monoclinic double perovskite NbYSr2O6 / r2SCAN / thermal expansion contribution to the band gap temperature coefficient at 300 K -0.05 meV/K / implicit (lattice dilation) part of the zero-point bandgap correction -14 meV / implicit (lattice dilation) shift of Eg at 300 K from its static-lattice value -22 meV